(110) SrLa$_{5}$In$_{4}$ surface (P4/mmm), t$_{film}$ = 5.5 Å by r2SCAN+D3(BJ)-ATM+SOC → calculated VBM–CBM gap 0.0 eV
K3Ce2AcSe6 (C2/m) by r2SCAN+rVV10 → convex hull distance ΔE$_{hull}$ 4 meV atom⁻¹, cohesive energy per atom 4.67 eV/atom, calculated density 4.74 g/cm3, SOC-corrected formation energy -2.045 eV/atom
tausonite (SrTiO$_{3}$) by SCAN → incompressibility 194 GPa; vs measured: bulk modulus 176 GPa (tausonite, powder, isothermal, static compression)
Li$_{2}$(N$_{2}$H$_{4}$)(BH$_{4}$)$_{2}$ (P2$_{1}$2$_{1}$2$_{1}$) by r2SCAN+rVV10 → density of states effective mass of holes 16 m_e, effective density of states in the valence band at 300 K 1.6e+21 cm^-3, VB1–VB2 splitting 0.00 eV
Ta4NiP (I422) by DFT (r2SCAN) → principal component of the electric field gradient at the tantalum site -19.4 ×10²¹ V/m², EFG asymmetry (Ta) 0.85, Ta quadrupolar coupling constant C$_{Q}$ (absolute value) 1488 MHz, highest Ta NQR frequency 294 MHz, principal component of the electric field gradient at the nickel site 5.14 ×10²¹ V/m², EFG asymmetry (Ni) 0.00
α-Si$_{3}$N$_{4}$, interstitial Ta atom by hybrid DFT (HSE06) → zero-phonon transition energy for electron capture by the q = +2 defect 3.43 eV, relaxation energy E$_{rel}$ (electron capture, initial charge +2) 0.57 eV, average phonon energy for electron capture in charge state +2 84 meV, lower bound to the Huang-Rhys S factor for electron capture at a centre in charge state +2 6.7, classical activation energy for non-radiative electron capture by a centre of charge +2 3.62 eV, PL band maximum ħω_max for radiative capture of a CBM electron in charge state +2 2.86 eV
ordered Cs$_{0.5}$Li$_{0.5}$ReO$_{4}$ (P$\bar{3}$m1) by DFT (r2SCAN) → VB1–VB2 splitting 0.09 eV
Cs$_{2}$USbS$_{6}$ (R$\bar{3}$m) by r2SCAN+rVV10 → ΔE$_{f}$ -1.1 eV/atom